DFT results

Formula & Symmetry & Case & Theory & Remark & Result \\
\hline
Li4HfTiO6 & C2 & - & DFT-r2SCAN & - & Ti–O nearest-neighbor distance 1.94 angstrom; Li–O nearest-neighbor distance 2.05 angstrom; Hf–O nearest-neighbor distance 2.07 angstrom \\
K5Tl3O & Cmcm, #63 & - & DFT-r2SCAN & - & energy above hull (E_hull) 0.0 meV atom⁻¹; E_coh per atom 2.00 eV atom⁻¹; ρ 4.52 g/cm³; formation energy with SOC -0.545 eV atom⁻¹ \\
PtTeSe4 & C2/m, #12 & Se vacancy defect (Vac_Se), Wyckoff position 4i (0.13, 0, 0.35), at the chemical potential limit that most favours the defect & r²SCAN+rVV10 with HSE06 band edges & further charges may be stable & formation energy (E_F = E_g/2) 0.85 eV \\
Y4RuTe3 & Cmmm, #65 & - & r²SCAN+rVV10 & - & worst-axis ρ_0λ 38.6 ×10⁻¹⁶ Ω m² \\
Ba2OS & Cmc21, #36 & - & r²SCAN+rVV10 & - & barium 5p occupation number per atom 6.0; occupied Ba 5p band center relative to the valence band maximum -11.17 eV; oxygen 2p occupation number per atom 5.4; occupied O 2p band center relative to the valence band maximum -0.83 eV; sulfur 3p occupation number per atom 5.4; occupied S 3p band center relative to the valence band maximum -0.73 eV \\
BaTa2Se6 & P-31m & - & DFT-PBEsol & - & lowest optical phonon frequency at Γ (imaginary shown as negative) -56.79 cm-1 \\
Hf2TiZn & P4/mmm & - & DFT-r2SCAN & - & elastic stiffness C11 151 GPa; elastic stiffness C12 76.8 GPa; elastic stiffness C13 107 GPa; elastic stiffness C33 123 GPa; elastic stiffness C44 83.1 GPa; elastic stiffness C66 42.7 GPa \\
SrMn2Si2 & I4/mmm, #139 & - & DFT-r2SCAN & metallic, and in good metals electrons carry most of the heat & B/G 1.12; longitudinal elastic wave velocity (v_l) 5.78 km s⁻¹; shear wave velocity 3.69 km s⁻¹; mean sound speed 4.06 km s⁻¹; T_Debye 452 K; minimal lattice thermal conductivity (k_min) 1.0 W/(m K) \\